When Ag₉Ge₂O₈(NO₃) in P1 is calculated with DFT-r2SCAN, the mean Bader charge (Ag) is 0.61 e, the mean Bader charge (Ge) is 2.41 e, the mean Bader charge (N) is 0.88 e and the mean Bader charge (O) is -1.02 e. We ran DFT-r2SCAN on Hf₄PN₃ in P6₃/mmc and found that its unscreened plasma energy of free electrons is 2.89 eV, its lowest plasmon is 19.31 eV, its plasmonic quality −ε1/ε2 at 633 nm is 0.43, its sunlight absorbed by an opaque piece is 32 %, its daylight through a 10 nm film is 22 % and its width of hyperbolic range is 0.00 eV. When Ba₂LaAg₅Se₆ in C2/m is calculated with r²SCAN+rVV10 shifted to the HSE06 gap, the calculated onset above band gap is 0.30 eV, the onset of direct absorption at 10 per μm is 2.92 eV, the direct absorption at 589 nm is 0.00 per μm and the efficiency of an ideal solar cell 0.5 μm thick by direct absorption is 15.1 %. When Co₂(PO₄)(OH) (cobalt hydroxide phosphate) in Pnnm is calculated with r²SCAN+U, the mean Bader basin volume (Co) is 10.0 Å³, the mean Bader basin volume (H) is 2.9 Å³, the mean Bader basin volume (P) is 2.8 Å³ and the mean Bader basin volume (O) is 14.3 Å³. We ran r²SCAN+U on Li₃MnFe₂(BO₃)₃ in P1 and found that its Curie Weiss temperature is -33 K. When SrPt₄Ga₂ in P4₂/mnm is calculated with DFT-HSE06, the density of states within about 0.4 eV of the Fermi level is 0.317 states/eV per atom. We ran DFT-HSE06 on C₁₁H₉N₃ in P1̄ and found that its calculated least direct gap is 3.53 eV and its calculated band gap with spin-orbit coupling is 3.48 eV. When Nb₅B₆(010) grown on Li₂ZrF₆(101̄1) is calculated with r²SCAN+rVV10, the shortest distance across is 2.03 Å and the interface dipole is -0.07 eV.